Computed values

Li2HgSiSe2Te2 in Fmm2, under +1.2% shear between [010] and [100]
functional: HSE06
remark: without LO-TO splitting
highest Γ-point phonon frequency: 413 cm^-1

ErAsO4 in I41/a, on the lattice of GdAsO4
functional: PBEsol
magnetic moment per atom: 0.50 μB/atom